SrLa4 [#139] was studied in r2SCAN meta-GGA, where its net magnetic moment equals 0.00 μB/formula unit.
Within r2SCAN meta-GGA, Sr2ZnTl2Sn [#156] is found to have a net magnetic moment of 0.00 μB/formula unit.